crystal & symmetry & functional & result \\
\hline
CoAs2 & P21/c & GGA-PBE & cell volume V 189.1 Å³; number of formula units Z 4 \\
tetragonal cesium barium bromide (CsBaBr3) & No. 140 & GGA-PBEsol & conventional cell volume 883.3 Å³; number of formula units Z 4 \\
MgZnSnO4 & Imma & PET-OMAD-S (machine-learned potential) & cell volume (Z = 4) 328.4 Å³ \\
Cs2NaLiSe2 & P-4m2 & DFT-LDA & unit-cell volume (6 atoms) 174.4 Å³; volume per atom 29.06 Å³ \\
layered LiCrO2 & R-3m & r²SCAN & cell volume (hexagonal axes) 104.0 Å³; number of formula units Z 3 \\
InP & P42/mnm & r²SCAN & unit cell volume 217.1 Å³; number of atoms in the cell 8 \\
trigonal barium disilicide & No. 164 & SevenNet-l3i5 (machine-learned potential) & unit cell volume 77.67 Å³; number of atoms in the cell 3 \\
SrClI & P4/nmm & PET-MAD-S 1.6 (machine-learned potential) & unit cell volume 190.9 Å³; number of formula units Z 2 \\